compound, symmetry, method, total magnetic moment per formula unit [μB]
LaF4, P-6, r2SCAN, 0.00